Computed values

Calculations on trigonal Co$_{2}$Si$_{3}$ (P-3m1) with r2SCAN yield a magnetic moment of 0.00 μB per atom.
With PBEsol, we obtain for rhombohedral potassium hexafluororuthenate(V) (R-3) a magnetic moment of 0.38 μB per atom.
With r2SCAN, we obtain for CrB-type YCo (Cmcm) a magnetic moment of 0.00 μB per atom. Measurements on YCo (amorphous) find a saturation moment per atom of 0.3 μB (film, 4.2 K).
Calculations on TaNiPd4Au4 (Amm2) with r2SCAN yield a magnetic moment of 0.00 μB per atom.
Calculations on monoclinic Co$_{2}$NiCu$_{2}$ (C2/m) with optPBE-vdW yield a magnetic moment of 0.72 μB per atom.
Calculations on the (110) surface of Ti2MnFe (Fm-3m) (4.1 Å film) with rev-vdW-DF2+SOC (remark: doubtful) yield a magnetic moment of 0.56 μB per atom.
With r2SCAN+rVV10, we obtain for trigonal KAgPuCl$_{6}$ (P-31c) a magnetic moment of 0.00 μB per atom.
With r2SCAN, we obtain for monoclinic gadolinium disulfide (P2$_{1}$/c) a magnetic moment of 0.00 μB per atom.
With r2SCAN, we obtain for orthorhombic VFe$_{2}$Pd$_{6}$ (Fmmm) ([001] axis strained by -3%, remaining dimensions unchanged) (remark: doubtful) a magnetic moment of 0.62 μB per atom.
With r2SCAN+U, we obtain for rhombohedral Ba$_{4}$LaMn$_{3}$O$_{12}$ (R-3m) a magnetic moment of 0.41 μB per atom.
With M08-SO, we obtain for monoclinic C$_{14}$H$_{24}$N$_{2}$NiO$_{15}$P$_{4}$ (C2/c) (at 0.5 gigapascals) a magnetic moment of 0.03 μB per atom.
Calculations on orthorhombic K$_{3}$SmO$_{3}$ (Imma) with r2SCAN (remark: 4f moments left out) yield a magnetic moment of 0.00 μB per atom.
Calculations on DyFeO$_{3}$ orthoferrite with r2SCAN+U (remark: in its own antiferromagnetic order; 4f moments left out) yield a magnetic moment of 0.00 μB per atom.
Calculations on tetragonal Ba$_{3}$Sc$_{2}$O$_{7}$ (I4/mmm) with r2SCAN (remark: the magnetic order is undecided) yield a magnetic moment of 0.17 μB per atom.
Calculations on CrGa (P21) with PBEsol (remark: doubtful: it relaxed to a cell whose proportions differ from the given one's by over 8%) yield a magnetic moment of 0.00 μB per atom.
Calculations on Sc$_2$NaI$_6$ (P$\bar{3}$1c, #163) with r2SCAN+rVV10 yield a magnetic moment of 0.00 μB per atom.
Calculations on CuAl2-type iron digermanide (-2.4% strain applied along the [001] axis) with PBEsol+SOC yield a magnetic moment of 0.40 μB per atom.
Calculations on rhombohedral Y$_{2}$CoSe$_{2}$F$_{4}$ (R3m) with r2SCAN+rVV10 yield a magnetic moment of 0.00 μB per atom.
Calculations on a cubic NbMnRuIr(110) slab (F-43m) (8.7-Å-thick slab) with TM yield a magnetic moment of 1.00 μB per atom.
Calculations on orthorhombic CsLa$_{2}$CuSe$_{4}$ (Cmcm) with HSE06 yield a magnetic moment of 0.00 μB per atom.
With r2SCAN+U, we obtain for tetragonal K$_{2}$MgV$_{2}$O$_{7}$ (P4$_{2}$/mnm) a magnetic moment of 0.00 μB per atom.
With r2SCAN, we obtain for orthorhombic LuNiSn (Pnma) a magnetic moment of 0.00 μB per atom.
With r2SCAN, we obtain for a tetragonal Hf$_{5}$Mn$_{4}$Ga(110) slab (P4/mmm) (4.5-Å-thick slab) a magnetic moment of 0.95 μB per atom.
Calculations on tetragonal U$_{2}$OsC$_{2}$ (I4/mmm) with r2SCAN yield a magnetic moment of 0.00 μB per atom.
With r2SCAN+rVV10, we obtain for rhombohedral vanadium diselenide (R-3m) a magnetic moment of 0.36 μB per atom.
With r2SCAN, we obtain for orthorhombic FeRhIrPt (Pmmm) a magnetic moment of 0.00 μB per atom.
With r2SCAN+U, we obtain for Ba2CoTaO6 (I4/mmm) a magnetic moment of 0.00 μB per atom.
Calculations on orthorhombic Ca$_{2}$Hg (Pnma) with r2SCAN+rVV10 yield a magnetic moment of 0.00 μB per atom.
Calculations on hexagonal GdIr (P6$_{3}$/mmc) with PBEsol yield a magnetic moment of 3.49 μB per atom.
Calculations on wurtz-stannite MnCu$_{2}$SiS$_{4}$ with PBEsol yield a magnetic moment of 0.62 μB per atom.
Calculations on BaCa2H5F (P-62m) with r2SCAN yield a magnetic moment of 0.00 μB per atom.
With r2SCAN+U, we obtain for NiMnIO6 (C2/c) a magnetic moment of 0.67 μB per atom.